First-principles data

Fe2 La1 Pb1 (P63/mmc) was studied in PBEsol+DMFT, where its Sommerfeld parameter γ equals 78.32 mJ/(mol K²).
Ni2 Se3 Sn1(0001) (P-3m1) (10.1 Å slab) was studied in PBEsol+DMFT, where its Sommerfeld parameter γ equals 16.032 mJ/(mol K²).
Within PBEsol+DMFT, Au1 Cu4 Ru1 (Pmmm) is found to have a Sommerfeld parameter γ of 11.880 mJ/(mol K²).
manganese aluminum boride MAB phase (Mn2AlB2) was studied in PBEsol+DMFT, where its Sommerfeld parameter γ equals 17.230 mJ/(mol K²).
Within PBEsol+DMFT, Ca1 Co2 Ge1 Si1 (I4mm) is found to have a Sommerfeld parameter γ of 5.840 mJ/(mol K²).
Fe3 Rh1 (Pmmn) was studied in PBEsol+DMFT, where its Sommerfeld parameter γ equals 27.204 mJ/(mol K²).
Within PBEsol+DMFT, Cr2 Ti1 W1 (Fm-3m) is found to have a Sommerfeld parameter γ of 13.332 mJ/(mol K²).
Ge2 Rh1 (Fm-3m) was studied in PBEsol+DMFT, where its Sommerfeld parameter γ equals 2.967 mJ/(mol K²).